Simulation summary

Crystal & Space group & Theory & Remark & Result \\
\hline
Sc3NiC4 & Immm & PBEsol & - & volume of the conventional unit cell 173.5 Å³; number of formula units Z 2 \\
ZnGaAlO4 & Imma & r2SCAN & - & unit cell volume (28 atoms) 277.4 Å³ \\
Dy3Hg5In & P63/mcm & r2SCAN & - & cell volume (Z = 2) 430.0 Å³ \\
Ta3W & P2/m & EAM (force field) & - & unit cell volume (Z = 1) 69.49 Å³ \\
Ti3Ru4Ta & Pmmm & MACE-MPA-0 (machine-learned potential) & - & cell volume V 118.9 Å³; number of formula units Z 1 \\
Fe8Co & R-3 & r2SCAN & - & volume of the conventional unit cell (hexagonal axes) 314.0 Å³; number of atoms in the cell 27 \\
Cd3Be5S4Se4 & P3m1 & MACE-MPA-0 (machine-learned potential) & - & volume of the conventional unit cell 320.0 Å³; number of atoms in the cell 16; volume per atom 20.00 Å³ \\
TlInSe2 (thallium indium diselenide) & I4/mcm & HSE06+D3 & - & conventional cell volume (16 atoms) 425.0 Å³ \\
ZrPd2Zn & I4/mmm & MACE-MPA-0 (machine-learned potential) & - & unit cell volume 132.0 Å³; number of formula units Z 2; volume per atom 16.50 Å³ \\
Hf2Ni2Ga & P4/mbm & PBEsol & - & conventional cell volume 154.2 Å³; number of formula units Z 2 \\
Na2SiO3 & Cmc21 & PBEsol & - & cell volume V 310.3 Å³; number of formula units Z 4 \\
Ce4ThN5H4 & I-4 & r2SCAN & - & volume of the conventional unit cell 409.1 Å³; number of atoms in the cell 28 \\
TaIrCo2 & P4/mmm & PET-OMat-S (machine-learned potential) & - & unit-cell volume (Z = 1) 52.53 Å³ \\
PbSi5C3Ge3 & Pm & PBEsol & - & cell volume V 193.9 Å³; number of atoms in the cell 12 \\
IrPtCo3Al5 & P4mm & MACE-MPA-0 (machine-learned potential) & - & cell volume 126.3 Å³; number of formula units Z 1 \\
CsRb4SnP3 & P21/c & r2SCAN+rVV10 & - & unit cell volume (36 atoms) 1217 Å³ \\
Li2TeO3 (lithium tellurite) & C2/c & PBE+D3(BJ) & - & cell volume V (48 atoms) 621.0 Å³ \\
ScNbAs2 & P-6m2 & LDA & - & unit cell volume 145.8 Å³; number of atoms in the cell 8; volume per atom 18.23 Å³ \\
BeAlCrSe4 & Imma & PBEsol & - & unit-cell volume 526.1 Å³; number of atoms in the cell 28 \\
Fe5Ni & P-3m1 & PBE & - & unit cell volume (Z = 1) 70.56 Å³ \\
B20 PtAl & - & revPBE & - & volume of the unit cell 120.3 Å³; number of atoms in the cell 8 \\
In4RhCu & I422 & MACE-MPA-0 (machine-learned potential) & - & volume of the conventional unit cell 239.1 Å³; number of formula units Z 2 \\
TiCuAuZn & F-43m & r2SCAN & - & volume of the conventional unit cell 234.6 Å³; number of formula units Z 4 \\
C10H26Cl2N6NiO8 & P-1 & r2SCAN+rVV10 & - & cell volume V 471.7 Å³; number of atoms in the cell 53; volume per atom 8.900 Å³ \\
LiNO3 & R-3c & r2SCAN+rVV10 & - & cell volume (hexagonal axes) 276.6 Å³; number of formula units Z 6; volume per atom 9.220 Å³ \\
Fe2CoPd & P4/mmm & PBEsol & - & unit cell volume 48.30 Å³; number of atoms in the cell 4 \\
Y2NiCrO6 & P21/c & r2SCAN+U & - & volume of the unit cell 218.4 Å³; number of atoms in the cell 20; volume per atom 10.92 Å³ \\
Mn3Ga & Fm-3m & r2SCAN-L & - & cell volume V (Z = 4) 197.1 Å³ \\
NbCu2 & I4/mmm & PBEsol & - & cell volume (Z = 2) 80.59 Å³; volume per atom 13.43 Å³ \\
CdO (cadmium(II) oxide) & R3m & MACE-MPA-0 (machine-learned potential) & - & unit cell volume (hexagonal axes) 511.7 Å³; number of atoms in the cell 30 \\
PbMn2STe2 & Imm2 & PET-OMat-S (machine-learned potential) & not the ground state & conventional cell volume 390.7 Å³; number of atoms in the cell 12; volume per atom 32.56 Å³ \\
MoIr & Pmma & PBEsol & - & volume of the conventional unit cell (Z = 6) 174.7 Å³ \\